Simulation summary

r2SCAN+rVV10 gives amorphous Se-As-Sn (16 at.% As and 13 at.% Sn, balance Se) (remark: a learned potential made the glass; this method failed its lab check; its conductivities tend to be low) a κ_AF at 300 K of 0.146 W/(m K) and a D_th at 300 K of 0.111 mm²/s.